[G0W0 from r2SCAN, with the vacuum from r2SCAN] Mg4TiN4 [Cmcm], (100) surface: surface ionization energy (G0W0) = 5.40 eV, surface EA (G0W0) = 1.93 eV